Calculated properties

Formula, Method, Entropy of lattice vibrations at 50 K [J/(mol K)], Entropy of lattice vibrations at 100 K [J/(mol K)], Entropy of lattice vibrations at 200 K [J/(mol K)], Entropy of lattice vibrations at 298 K [J/(mol K)], Entropy of lattice vibrations at 600 K [J/(mol K)], Entropy of lattice vibrations at 1000 K [J/(mol K)]
CsCl-type ZrOs, r²SCAN, 4.6, 19.8, 46.6, 64.8, 98.6, 123.8